Calculated properties

amorphous SiO₂/largely crystalline HfO₂ with a mixed oxide layer of 50% Al and 50% Ge was studied in DFT-r2SCAN (remark: a learned potential made the glass), where its V_th shift equals 0.237 V, its Δt (thickness added to the stack) equals 2.347 Å and its E_form per cation w.r.t. crystalline oxide equals 0.337 eV.